[r²SCAN+rVV10 shifted to the HSE06 gap] K3SnSe3 (P21/c): index of refraction for b-polarized light (589 nm) = 2.30, refractive index n for 589 nm light polarised at 10° to the c axis = 2.30, 589 nm refractive index along an indicatrix axis inclined at 36° to a = 2.35
[r²SCAN+U] Ba3NiRuIrO9 (P-3m1): net magnetization = 0.057 T, spin polarization at E_F = 100 %
[HSE06] Zn7Ta8WO28 (No. 1): theoretical band gap E_g = 1.83 eV
[r2SCAN] Y2Pb (No. 129): N(E) within ~0.2 eV of E_F = 0.545 states/eV per atom, isotropic shear modulus μ (Hill approximation) = 37.33 GPa, modulus of elasticity (Hill average) = 92.02 GPa, c11 = 88.32 GPa, c12 = 41.89 GPa, c13 = 31.62 GPa